Calculated properties

Calculations on AgNa2LaI6 [R3] with WC yield a unit cell volume (hexagonal axes, Z = 3) of 1137 Å³ and a volume per atom of 37.90 Å³.

Calculations on TaNbCSn [P-3m1] with DFT (r2SCAN) yield a volume of the conventional unit cell (Z = 2) of 126.2 Å³.

With SevenNet-l3i5 (machine-learned potential), we obtain for ScCuRhSi2 [I-4m2] a volume of the unit cell of 151.5 Å³ and a number of atoms in the cell of 10.

Calculations on Pu2VCl8 [C2/m] with r2SCAN+U+rVV10 yield a cell volume (Z = 2) of 552.6 Å³ and a volume per atom of 25.12 Å³.

With DFT (r2SCAN), we obtain for Rb3NbSe4 [I-43m] a unit cell volume of 581.1 Å³ and a number of formula units Z of 2.

With DFT (r2SCAN), we obtain for Hf5AlRh4 [P4/mmm] a unit cell volume of 174.0 Å³ and a number of formula units Z of 1.

Calculations on Cs2PbCdF6 [Fm-3m] with r2SCAN+rVV10 yield a volume of the unit cell (40 atoms) of 791.2 Å³.

With r2SCAN+U, we obtain for Li7GaCr6O14 [R-3] a volume of the unit cell (hexagonal axes, Z = 3) of 735.0 Å³.

With r2SCAN+rVV10, we obtain for LiGdCuTe4 [P4/nmm] a cell volume (Z = 2) of 365.5 Å³ and a volume per atom of 26.11 Å³.

With DFT (LDA), we obtain for LiBa2Cd [Fm-3m] a unit cell volume of 559.4 Å³, a number of atoms in the cell of 16 and a volume per atom of 34.96 Å³.

Calculations on Ti4GaGe [P-6m2] with DFT (r2SCAN) yield a volume of the conventional unit cell of 94.50 Å³ and a number of atoms in the cell of 6.

Calculations on WHfMoO6 [P312] with HISS yield a unit cell volume of 102.0 Å³ and a number of atoms in the cell of 9.